{"formula": "ZrTi2O6", "sg": "P1", "case": "neutral vacancy on the titanium sublattice", "xc": "r²SCAN", "change in total supercell magnetisation on introducing a vacancy [μB]": 2}
{"formula": "SnGe2Si", "sg": "I-42d", "case": "neutral vacancy on the tin sublattice", "xc": "r²SCAN", "change in total supercell magnetisation on introducing a vacancy [μB]": 0.00}
{"formula": "Sc2RuHg", "sg": "Fm-3m", "case": "neutral vacancy on the scandium sublattice", "xc": "r²SCAN", "change in total supercell magnetisation on introducing a vacancy [μB]": 0.00}
{"formula": "BaCaYCuTeSe3", "sg": "Cmc21", "case": "neutral vacancy on the tellurium sublattice", "xc": "r2SCAN+rVV10", "change in total supercell magnetisation on introducing a vacancy [μB]": 0.49}
{"formula": "Mn2CoNiGe2", "sg": "P21/m", "case": "neutral vacancy on the cobalt sublattice", "xc": "r²SCAN", "change in total supercell magnetisation on introducing a vacancy [μB]": -1.33}
{"formula": "IrOsSbTeS2", "sg": "Pca21", "case": "neutral vacancy on the tellurium sublattice", "xc": "r2SCAN+rVV10", "change in total supercell magnetisation on introducing a vacancy [μB]": 0.00}
{"formula": "MnMoTeO6", "sg": "P21212", "case": "neutral Mo vacancy", "xc": "r2SCAN+U+rVV10", "change in total supercell magnetisation on introducing a vacancy [μB]": 0.00}